Compound & Symmetry & Theory & Remark & Result \\
\hline
YbCo2Ge2 & I4/mmm & r2SCAN meta-GGA & - & total spin moment per formula unit 0.06 μB \\
ZnAl4As4Se & No. 160 & r2SCAN+rVV10 & - & total spin moment per formula unit 0.00 μB \\
YRh3B2 & No. 191 & r2SCAN meta-GGA & - & total magnetic moment 0.00 μB per formula unit \\
CsSr3Nb8O16 & P-1 & r2SCAN meta-GGA & - & magnetic moment 0.00 μB/formula unit \\
Na3Ca2Th3F18 & No. 217 & r2SCAN+rVV10 & - & magnetic moment 0.00 μB per formula unit \\
Ti4CrN5 & No. 87 & LAK & other calculations of this phase find no net moment & magnetic moment per formula unit 2.40 μB \\
Cs2KCu44Ag6 & No. 143 & r2SCAN meta-GGA & - & magnetic moment per formula unit 0.00 μB \\
Sc2Mo3GeB2 & No. 108 & r2SCAN meta-GGA & - & total magnetic moment 0.00 μB/formula unit \\